DFT results

formula & space group & theory & result \\
\hline
Al$_5$Ni$_4$La$_2$ & Fmmm & DFT (r2SCAN) & absorptive part of the interband relative permittivity at 3 eV 13; absorptive part of the interband relative permittivity at 5 eV 8.4 \\
YAu2Ga3 & C2/m & DFT (r2SCAN) & absorptive part of the interband relative permittivity at 3 eV 15; absorptive part of the interband relative permittivity at 5 eV 5.7 \\
Sn$_2$Mg$_5$Si$_2$ & Cmce & DFT (r2SCAN) & absorptive part of the interband relative permittivity at 0.5 eV 44; absorptive part of the interband relative permittivity at 0.75 eV 33; absorptive part of the interband relative permittivity at 1 eV 27; absorptive part of the interband relative permittivity at 1.25 eV 26; absorptive part of the interband relative permittivity at 1.5 eV 37; absorptive part of the interband relative permittivity at 2 eV 31 \\
Rh$_6$ZrGe$_3$P & P-6m2 & DFT (r2SCAN) & absorptive part of the interband relative permittivity at 0.5 eV 24; absorptive part of the interband relative permittivity at 0.75 eV 24; absorptive part of the interband relative permittivity at 1 eV 20; absorptive part of the interband relative permittivity at 1.25 eV 26; absorptive part of the interband relative permittivity at 1.5 eV 27; absorptive part of the interband relative permittivity at 2 eV 22 \\
Co2O(PO4) & I41/amd & r²SCAN+U & absorptive part of the interband relative permittivity at 0.5 eV 18; absorptive part of the interband relative permittivity at 0.75 eV 8.8; absorptive part of the interband relative permittivity at 1 eV 4.3; absorptive part of the interband relative permittivity at 1.25 eV 1.8; absorptive part of the interband relative permittivity at 1.5 eV 1.1; absorptive part of the interband relative permittivity at 2 eV 1.1 \\
PtPd$_6$Ba$_2$Si & C2/m & DFT (r2SCAN) & absorptive part of the interband relative permittivity at 3 eV 12; absorptive part of the interband relative permittivity at 5 eV 4.8 \\
MoHf$_6$Sb$_2$ & P-62m & DFT (r2SCAN) & absorptive part of the interband relative permittivity at 3 eV 15; absorptive part of the interband relative permittivity at 5 eV 10 \\
Al$_2$Mg$_5$Ba & Immm & DFT (r2SCAN) & absorptive part of the interband relative permittivity at 3 eV 11; absorptive part of the interband relative permittivity at 5 eV 1.9 \\
CuBa$_2$IO$_6$ & I4/mmm & DFT (r2SCAN) & absorptive part of the interband relative permittivity at 0.5 eV 7.1; absorptive part of the interband relative permittivity at 0.75 eV 4.5; absorptive part of the interband relative permittivity at 1 eV 3.6; absorptive part of the interband relative permittivity at 1.25 eV 3.6; absorptive part of the interband relative permittivity at 1.5 eV 4.4; absorptive part of the interband relative permittivity at 2 eV 4.5 \\
ZnCuNiCa & R3m & DFT (r2SCAN) & absorptive part of the interband relative permittivity at 0.5 eV 55; absorptive part of the interband relative permittivity at 0.75 eV 16; absorptive part of the interband relative permittivity at 1 eV 16; absorptive part of the interband relative permittivity at 1.25 eV 14; absorptive part of the interband relative permittivity at 1.5 eV 12; absorptive part of the interband relative permittivity at 2 eV 11 \\
Au$_4$Cu$_2$Ca & I4/mmm & DFT (r2SCAN) & absorptive part of the interband relative permittivity at 3 eV 8.2; absorptive part of the interband relative permittivity at 5 eV 5.6 \\
SmAu2Si2 & I4/mmm & DFT (r2SCAN) & absorptive part of the interband relative permittivity at 0.5 eV 5.4; absorptive part of the interband relative permittivity at 0.75 eV 22; absorptive part of the interband relative permittivity at 1 eV 27; absorptive part of the interband relative permittivity at 1.25 eV 26; absorptive part of the interband relative permittivity at 1.5 eV 21; absorptive part of the interband relative permittivity at 2 eV 17 \\
CuRhSrGe$_2$ & I-4m2 & DFT (r2SCAN) & absorptive part of the interband relative permittivity at 3 eV 11; absorptive part of the interband relative permittivity at 5 eV 6.9 \\
Al$_2$AuBa & R-3m & DFT (r2SCAN) & absorptive part of the interband relative permittivity at 0.5 eV 30; absorptive part of the interband relative permittivity at 0.75 eV 26; absorptive part of the interband relative permittivity at 1 eV 16; absorptive part of the interband relative permittivity at 1.25 eV 13; absorptive part of the interband relative permittivity at 1.5 eV 11; absorptive part of the interband relative permittivity at 2 eV 7.6 \\
SnZn$_2$Au$_8$ & C2/m & DFT (r2SCAN) & absorptive part of the interband relative permittivity at 3 eV 8.8; absorptive part of the interband relative permittivity at 5 eV 4.6 \\
Zn$_6$PdIr$_2$ & P-31m & DFT (r2SCAN) & absorptive part of the interband relative permittivity at 0.5 eV 74; absorptive part of the interband relative permittivity at 0.75 eV 39; absorptive part of the interband relative permittivity at 1 eV 37; absorptive part of the interband relative permittivity at 1.25 eV 32; absorptive part of the interband relative permittivity at 1.5 eV 17; absorptive part of the interband relative permittivity at 2 eV 12 \\
La6Ru2In & C2/m & DFT (r2SCAN) & absorptive part of the interband relative permittivity at 3 eV 14; absorptive part of the interband relative permittivity at 5 eV 6.6 \\
Y3Rh4In4 & Immm & DFT (r2SCAN) & absorptive part of the interband relative permittivity at 0.5 eV 96; absorptive part of the interband relative permittivity at 0.75 eV 64; absorptive part of the interband relative permittivity at 1 eV 45; absorptive part of the interband relative permittivity at 1.25 eV 31; absorptive part of the interband relative permittivity at 1.5 eV 24; absorptive part of the interband relative permittivity at 2 eV 21 \\
SnPd$_{12}$Sb$_3$ & P4/mmm & DFT (r2SCAN) & absorptive part of the interband relative permittivity at 3 eV 12; absorptive part of the interband relative permittivity at 5 eV 6.9 \\
Y$_2$AsP & P4/mmm & DFT (r2SCAN) & absorptive part of the interband relative permittivity at 3 eV 9.1; absorptive part of the interband relative permittivity at 5 eV 9.0 \\
GaAg$_4$Te$_5$ & I4/m & r²SCAN+rVV10 & absorptive part of the interband relative permittivity at 3 eV 7.5; absorptive part of the interband relative permittivity at 5 eV 6.6 \\
Y2MgRh4P3 & P-4m2 & DFT (r2SCAN) & absorptive part of the interband relative permittivity at 3 eV 13; absorptive part of the interband relative permittivity at 5 eV 6.9 \\
Y2ScCuAl3Ge2 & Amm2 & DFT (r2SCAN) & absorptive part of the interband relative permittivity at 3 eV 15; absorptive part of the interband relative permittivity at 5 eV 8.5 \\
Ni$_5$MnGe & P4/mmm & DFT (r2SCAN) & absorptive part of the interband relative permittivity at 0.5 eV 36; absorptive part of the interband relative permittivity at 0.75 eV 32; absorptive part of the interband relative permittivity at 1 eV 32; absorptive part of the interband relative permittivity at 1.25 eV 33; absorptive part of the interband relative permittivity at 1.5 eV 35; absorptive part of the interband relative permittivity at 2 eV 29 \\
Mo$_6$VTa$_2$ & C2/m & DFT (r2SCAN) & absorptive part of the interband relative permittivity at 3 eV 22; absorptive part of the interband relative permittivity at 5 eV 18 \\
RhCu5 & Cmmm & DFT (r2SCAN) & absorptive part of the interband relative permittivity at 3 eV 11; absorptive part of the interband relative permittivity at 5 eV 5.2 \\
Ti$_3$ZnSr$_4$O$_{12}$ & Im-3m & DFT (r2SCAN) & absorptive part of the interband relative permittivity at 0.5 eV 13; absorptive part of the interband relative permittivity at 0.75 eV 5.0; absorptive part of the interband relative permittivity at 1 eV 6.0; absorptive part of the interband relative permittivity at 1.25 eV 3.0; absorptive part of the interband relative permittivity at 1.5 eV 1.2; absorptive part of the interband relative permittivity at 2 eV 0.26 \\
Ga$_2$Pt$_2$TiCa & P-3m1 & DFT (r2SCAN) & absorptive part of the interband relative permittivity at 0.5 eV 38; absorptive part of the interband relative permittivity at 0.75 eV 18; absorptive part of the interband relative permittivity at 1 eV 11; absorptive part of the interband relative permittivity at 1.25 eV 16; absorptive part of the interband relative permittivity at 1.5 eV 18; absorptive part of the interband relative permittivity at 2 eV 15 \\
LaAsSe & P2$_1$/m & r²SCAN+rVV10 & absorptive part of the interband relative permittivity at 0.5 eV 9.8; absorptive part of the interband relative permittivity at 0.75 eV 8.1; absorptive part of the interband relative permittivity at 1 eV 7.0; absorptive part of the interband relative permittivity at 1.25 eV 7.4; absorptive part of the interband relative permittivity at 1.5 eV 7.7; absorptive part of the interband relative permittivity at 2 eV 7.7 \\
Al$_4$ZnNi$_2$Ti & I4/mmm & DFT (r2SCAN) & absorptive part of the interband relative permittivity at 3 eV 19; absorptive part of the interband relative permittivity at 5 eV 11 \\
Zn$_2$Ir$_2$Mo & Cmmm & DFT (r2SCAN) & absorptive part of the interband relative permittivity at 0.5 eV 40; absorptive part of the interband relative permittivity at 0.75 eV 30; absorptive part of the interband relative permittivity at 1 eV 33; absorptive part of the interband relative permittivity at 1.25 eV 41; absorptive part of the interband relative permittivity at 1.5 eV 37; absorptive part of the interband relative permittivity at 2 eV 29 \\
BiTiZr$_4$ & C2/c & DFT (r2SCAN) & absorptive part of the interband relative permittivity at 3 eV 16; absorptive part of the interband relative permittivity at 5 eV 9.5 \\